Task: estimate the DFT-PBEsol result for Ca2Mg17 (R-3m, No. 166).
Answer: calculated band gap 0.00 eV

Q: What does DFT-PBEsol give for Cu3Si (Pmmn)?
A: The density is 7.87 g/cm³ and the states at Fermi level is 0.26 per eV per atom.